Computed values

Compound; Symmetry; Functional; Result
Al4Gd3SmO12; Pm; DFT-r2SCAN; "mean net atomic charge of Sm from Bader analysis 2.19 e; mean net atomic charge of Gd from Bader analysis 2.16 e; mean net atomic charge of Al from Bader analysis 2.59 e; mean net atomic charge of O from Bader analysis -1.59 e"
Hf5Ge3N; P6_3/mcm; DFT-r2SCAN; "mean net atomic charge of Hf from Bader analysis 1.43 e; mean net atomic charge of Ge from Bader analysis -1.76 e; mean net atomic charge of N from Bader analysis -1.86 e"
OsAsTe; P2_1/c; DFT-r2SCAN; "mean net atomic charge of Os from Bader analysis -0.09 e; mean net atomic charge of As from Bader analysis -0.01 e; mean net atomic charge of Te from Bader analysis 0.10 e"
In2Au5Pd; Pbam; DFT-r2SCAN; "mean net atomic charge of Pd from Bader analysis -0.20 e; mean net atomic charge of Au from Bader analysis -0.32 e; mean net atomic charge of In from Bader analysis 0.90 e"
ZrPa3Li3Se8; R-3m; DFT-r2SCAN; "mean net atomic charge of Li from Bader analysis 0.91 e; mean net atomic charge of Pa from Bader analysis 1.90 e; mean net atomic charge of Zr from Bader analysis 1.85 e; mean net atomic charge of Se from Bader analysis -1.28 e"
SrLaNi2Ge4; Amm2; DFT-r2SCAN; "mean net atomic charge of Sr from Bader analysis 1.36 e; mean net atomic charge of La from Bader analysis 1.52 e; mean net atomic charge of Ni from Bader analysis -0.44 e; mean net atomic charge of Ge from Bader analysis -0.50 e"
ZnAgSrGe2; I-4m2; DFT-r2SCAN; "mean net atomic charge of Sr from Bader analysis 1.40 e; mean net atomic charge of Ag from Bader analysis -0.31 e; mean net atomic charge of Zn from Bader analysis 0.19 e; mean net atomic charge of Ge from Bader analysis -0.64 e"
BaFe2P4O14; P-1; r²SCAN+U; "mean net atomic charge of Ba from Bader analysis 1.72 e; mean net atomic charge of Fe from Bader analysis 2.08 e; mean net atomic charge of P from Bader analysis 3.88 e; mean net atomic charge of O from Bader analysis -1.53 e"
HfAl2Ba3O8; P-3m1; DFT-r2SCAN; "mean net atomic charge of Ba from Bader analysis 1.57 e; mean net atomic charge of Al from Bader analysis 2.54 e; mean net atomic charge of Hf from Bader analysis 2.71 e; mean net atomic charge of O from Bader analysis -1.56 e"
AlInSr2O5; Cmc2_1; DFT-r2SCAN; "mean net atomic charge of Sr from Bader analysis 1.60 e; mean net atomic charge of In from Bader analysis 1.85 e; mean net atomic charge of Al from Bader analysis 2.54 e; mean net atomic charge of O from Bader analysis -1.52 e"
Ga2Mn2Mg; P4/mbm; DFT-r2SCAN; "mean net atomic charge of Mn from Bader analysis 0.11 e; mean net atomic charge of Ga from Bader analysis -0.80 e"
Rb2SiO3; P2_1/c; DFT-r2SCAN; "mean net atomic charge of Rb from Bader analysis 0.86 e; mean net atomic charge of Si from Bader analysis 3.29 e; mean net atomic charge of O from Bader analysis -1.67 e"
GaTcTi; I4mm; DFT-r2SCAN; "mean net atomic charge of Ti from Bader analysis 1.31 e; mean net atomic charge of Tc from Bader analysis -1.02 e; mean net atomic charge of Ga from Bader analysis -0.28 e"
C15H11N5O; P-1; r²SCAN+rVV10; "mean net atomic charge of C from Bader analysis 0.14 e; mean net atomic charge of H from Bader analysis 0.09 e; mean net atomic charge of O from Bader analysis -0.34 e; mean net atomic charge of N from Bader analysis -0.54 e"
GaSr2BaO4F; I4/mcm; DFT-r2SCAN; "mean net atomic charge of Ba from Bader analysis 1.59 e; mean net atomic charge of Sr from Bader analysis 1.60 e; mean net atomic charge of Ga from Bader analysis 1.79 e; mean net atomic charge of O from Bader analysis -1.43 e; mean net atomic charge of F from Bader analysis -0.87 e"
AlAg2SrS4; I222; DFT-r2SCAN; "mean net atomic charge of Ag from Bader analysis 0.45 e; mean net atomic charge of Sr from Bader analysis 1.58 e; mean net atomic charge of Al from Bader analysis 2.34 e; mean net atomic charge of S from Bader analysis -1.21 e"
Ac4RhPtBr2; P2/m; r²SCAN+rVV10; "mean net atomic charge of Ac from Bader analysis 1.56 e; mean net atomic charge of Rh from Bader analysis -2.17 e; mean net atomic charge of Pt from Bader analysis -2.29 e; mean net atomic charge of Br from Bader analysis -0.89 e"
TiTa14W; Cmmm; DFT-r2SCAN; "mean net atomic charge of Ti from Bader analysis 1.08 e; mean net atomic charge of Ta from Bader analysis 0.00 e; mean net atomic charge of W from Bader analysis -1.10 e"
Cu6Pd12Se; R-3; DFT-r2SCAN; "mean net atomic charge of Pd from Bader analysis -0.12 e; mean net atomic charge of Cu from Bader analysis 0.26 e; mean net atomic charge of Se from Bader analysis -0.09 e"
Mn11FeP12O48; Pm; r²SCAN+U; "mean net atomic charge of Mn from Bader analysis 1.94 e; mean net atomic charge of Fe from Bader analysis 2.03 e; mean net atomic charge of P from Bader analysis 3.88 e; mean net atomic charge of O from Bader analysis -1.46 e"
Mn2Ni3Li5O10; P-1; r²SCAN+U; "mean net atomic charge of Li from Bader analysis 0.90 e; mean net atomic charge of Ni from Bader analysis 1.34 e; mean net atomic charge of Mn from Bader analysis 1.98 e; mean net atomic charge of O from Bader analysis -1.25 e"
In5MgS8; F-43m; DFT-r2SCAN; "mean net atomic charge of Mg from Bader analysis 1.68 e; mean net atomic charge of In from Bader analysis 1.38 e; mean net atomic charge of S from Bader analysis -1.07 e"
CaLa4Y15; P4/mmm; DFT-r2SCAN; "mean net atomic charge of Ca from Bader analysis 1.12 e; mean net atomic charge of La from Bader analysis -0.12 e; mean net atomic charge of Y from Bader analysis 0.01 e"
Ca2PdGa6; C2/m; DFT-r2SCAN; "mean net atomic charge of Ca from Bader analysis 1.35 e; mean net atomic charge of Pd from Bader analysis -0.93 e; mean net atomic charge of Ga from Bader analysis -0.30 e"
Ba6AuP2I3; C2/m; r²SCAN+rVV10; "mean net atomic charge of Ba from Bader analysis 1.33 e; mean net atomic charge of Au from Bader analysis -1.63 e; mean net atomic charge of P from Bader analysis -1.91 e; mean net atomic charge of I from Bader analysis -0.84 e"
Hf2TiInB; P4/mmm; DFT-r2SCAN; "mean net atomic charge of Hf from Bader analysis 1.33 e; mean net atomic charge of Ti from Bader analysis 1.23 e; mean net atomic charge of In from Bader analysis -1.47 e; mean net atomic charge of B from Bader analysis -2.44 e"
C10H12N2O2; P-1; r²SCAN+rVV10; "mean net atomic charge of C from Bader analysis 0.30 e; mean net atomic charge of H from Bader analysis 0.10 e; mean net atomic charge of O from Bader analysis -1.21 e; mean net atomic charge of N from Bader analysis -0.84 e"
RhCr5V6; Immm; DFT-r2SCAN; "mean net atomic charge of V from Bader analysis 0.58 e; mean net atomic charge of Cr from Bader analysis -0.35 e; mean net atomic charge of Rh from Bader analysis -1.75 e"
Al2Ta3TiC2; P3m1; DFT-r2SCAN; "mean net atomic charge of Ti from Bader analysis 1.43 e; mean net atomic charge of Ta from Bader analysis 1.04 e; mean net atomic charge of Al from Bader analysis -0.28 e; mean net atomic charge of C from Bader analysis -1.99 e"
Rh2Sr2Ge; C2/c; DFT-r2SCAN; "mean net atomic charge of Sr from Bader analysis 1.28 e; mean net atomic charge of Rh from Bader analysis -1.15 e; mean net atomic charge of Ge from Bader analysis -0.28 e"
CuYbGe; P6_3/mmc; DFT-r2SCAN; "mean net atomic charge of Yb from Bader analysis 1.51 e; mean net atomic charge of Cu from Bader analysis -0.45 e; mean net atomic charge of Ge from Bader analysis -1.06 e"
FeP2O6; C2/c; r²SCAN+U; "mean net atomic charge of Fe from Bader analysis 1.59 e; mean net atomic charge of P from Bader analysis 3.89 e; mean net atomic charge of O from Bader analysis -1.56 e"